Calculated properties

Q: What does DFT (r2SCAN) give for TiTaCAs (P-6m2)?
A: The Drude plasma energy ħΩ_p is 2.41 eV, the r.m.s. Fermi speed is 3.84 ×10⁵ m/s, the product of resistivity and mean free path is 38.2 ×10⁻¹⁶ Ω m², the minimum plasma frequency is 2.26 eV, the largest intraband plasma frequency is 2.49 eV and the ρλ product along the best axis is 35.5 ×10⁻¹⁶ Ω m².

Task: estimate the DFT (r2SCAN) result for gamma2-Mn5Al8.
Answer: net magnetization 0.23 T and spin polarization at EF -19 %